| compound | symmetry | case | method | remark | result | observed |
|---|---|---|---|---|---|---|
| BaIn₂Se₂S₂ | Cccm, orthorhombic | n-type carriers | r2SCAN with spin–orbit coupling | - | (S²σ/τ)_max at T = 300 K 9.9 ×10¹⁰ W/(m K² s); (S²σ/τ)_max at T = 600 K 24 ×10¹⁰ W/(m K² s) | - |
| Ag₂Al₂Te₃S | C2, monoclinic | Te on the S site, at the allowed chemical potentials that minimize its formation energy | r2SCAN+rVV10 with HSE06 band edges | Its formation energy is below zero at every Fermi level, so either the crystal takes up this defect in bulk, or a competing phase that would limit it isn't listed | defect formation enthalpy with the Fermi energy at midgap -0.16 eV | - |
| Zr₅Sn₃ | P6₃/mcm, hexagonal | - | r²SCAN | - | Zr 4d PDOS at E_F (states/eV/Zr atom) 0.69; Sn 5s PDOS at E_F (states/eV/Sn atom) 0.005; Sn 5p PDOS at E_F (states/eV/Sn atom) 0.072 | - |
| Sc₅As₂Te₂ | Cmce, orthorhombic | - | r²SCAN | - | EFG V_zz (As) -1.22 ×10²¹ V/m²; η_Q(As) 0.23; As quadrupolar coupling magnitude 9.20 MHz; position of the highest-frequency peak in the arsenic NQR spectrum 4.64 MHz; EFG V_zz (Te) -2.19 ×10²¹ V/m²; η_Q(Te) 0.23 | - |
| CaRh₂IrGa₄ | R3̄m, rhombohedral | - | r²SCAN | - | product of resistivity and electron mean free path along the least favourable axis 123 ×10⁻¹⁶ Ω m² | - |
| Lu6Mn23 | Fm-3m | - | r²SCAN | - | spontaneous magnetization 0.82 T; Fermi-level spin polarization 64 % | saturation moment per atom 0.317 μB (spontaneous magnetization) |
| Rb6PdGe2S8 | P-1 | - | rev-vdW-DF2 | - | volume per atom 30.0 Å³ per atom | - |
| rhombohedral CaCO₃(101̄1)/orthorhombic SnWO₄(010) interface, lattice match 2 | - | - | r2SCAN+rVV10 with HSE06 band edges | - | valence band offset (CaCO₃ relative to SnWO₄) -0.917 eV; conduction band offset (CaCO₃ relative to SnWO₄) 4.44 eV | - |
| CsRb₃Hg₂Pb₂ | Pm, monoclinic | - | r²SCAN | - | E_hull 10 meV atom⁻¹; cohesive energy of the solid 1.49 eV per atom; ρ 5.64 g cm⁻³; formation energy with SOC -0.341 eV per atom | - |
| (001) TiIrGe surface | Pnma, orthorhombic | Ti-terminated, with Ge beneath | r²SCAN | - | change in distance of the outermost Ti atoms from the slab midplane on relaxation -0.18 angstrom | - |
| Y₃Zn₃Si₂ | Cmcm, orthorhombic | - | r²SCAN | - | σ_abs/V for a small spherical nanoparticle in water at λ = 400–700 nm 19 μm²/μm³; σ_abs/V for a small spherical nanoparticle in water at λ = 700–1350 nm 6.3 μm²/μm³ | - |
| Ag₃AuGa | Pnma, orthorhombic | - | r²SCAN | - | net magnetization 0.00 μB per atom | - |